First-principles data

Within r²SCAN, tetragonal MnNi$_9$Sn$_2$ (P4/mmm) is found to have a plasma energy of 3.28 eV, an rms Fermi velocity ⟨v_F²⟩^(1/2) of 2.77 ×10⁵ m/s, a figure of merit ρ$_{0λ}$ of 16.6 ×10⁻¹⁶ Ω m², a smallest principal plasma frequency of 3.06 eV, a largest principal plasma frequency of 3.39 eV and a resistivity–mean free path product along the best axis of 15.7 ×10⁻¹⁶ Ω m².
Within r2SCAN+rVV10, the cubic Mg$_2$Sn(111)/rhombohedral SnSb$_2$Te$_4$(0001) interface is found to have an ideal work of separation of 0.46 J m-2, a closest atomic contact across the interface of 2.88 Å and an interfacial dipole energy of -0.69 eV.
Ge on Si's site next to In on Si's site in diamond cubic Si (Fd-3m) was studied in HSE06 (remark: Ge_Si–In_Si(0) may not be converged), where its pair binding energy for p-type limit, E$_F$ = E$_v$ (> 0 is attractive) equals 0.11 eV and its pair binding energy for neutral defects (> 0 is attractive) equals 0.11 eV.
trigonal dititanium nitride (Ti$_2$N) (P$\bar{3}$m1) (sheared by +2.4% between the [11$\bar{2}$0] and [1$\bar{1}$00] axes) was studied in MS-B86bl, where its N(E) within ~0.2 eV of E$_F$ equals 0.948 states/eV per atom, its Fermi velocity averaged over the Fermi surface equals 2.352 10⁵ m/s, its strain-induced change in total energy equals 3.296 meV atom⁻¹ and its σ$_{shear}$ equals 3.610 GPa.
Within DD-RSH-CAM, interstitial H in Sc2GeTe4 (C2/m) is found to have a trap level E$_t$ − E$_v$ (1+/1-) of 0.29 eV and a trap depth E$_c$ − E$_t$ (1+/1-) of 0.47 eV.
trigonal MgYRh$_2$Ga$_2$ (P$\bar{3}$m1) was studied in r2SCAN+SOC, where its N(E) within ~0.2 eV of E$_F$ equals 0.310 states/eV per atom.
tetragonal ordered Cs$_{0.5}$Na$_{0.5}$TlBr$_4$ (I$\bar{4}$) was studied in HSE06, where its calculated bandgap equals 2.63 eV.
tetragonal Ag$_5$ClF$_4$ (I4/m) was studied in HSE06, where its calculated bandgap equals 1.54 eV.
Within r²SCAN, rhombohedral Na$_3$Li$_3$ZnF$_8$ (R$\bar{3}$m) is found to have an electron eff. mass (ab plane) of 0.65 mₑ and an electron effective mass along the c axis of 0.63 mₑ.
hexagonal Ac(OH)$_3$ (P6$_3$/m) was studied in r2SCAN shifted to the HSE06 gap, where its n$_o$(589 nm) equals 1.71 and its refractive index n$_c$ at 589 nm equals 1.73.
Within r2SCAN+rVV10, orthorhombic CsGdZnSe$_3$ (Cmcm) (600 K) is found to have a size of cubic forces relative to harmonic forces in per cent for classical thermal motion of 30, a four-phonon scattering as a percentage of all scattering of heat-carrying phonons of 21 and a tunnelling contribution as a percentage of thermal conductivity of 15.
Within r²SCAN, orthorhombic MnRh$_4$Zn$_3$ (Pmmm) is found to have an elastic tensor component C$_{11}$ of 259 GPa, an elastic tensor component C$_{12}$ of 160 GPa, an elastic tensor component C$_{13}$ of 155 GPa, an elastic tensor component C$_{22}$ of 321 GPa, an elastic tensor component C$_{23}$ of 98.2 GPa and an elastic tensor component C$_{33}$ of 316 GPa.